First-principles data

| Compound | Space group | Case | Method | Theoretical widest gap in the density of states around E_F [eV] | Theoretical HOMO-LUMO energy gap ΔE_HL [eV] |
|---|---|---|---|---|---|
| GaAl2P2Sb | I-4m2 | In substituting for Ga, 1 in 5 | DFT-LDA | 0.978 | 0.978 |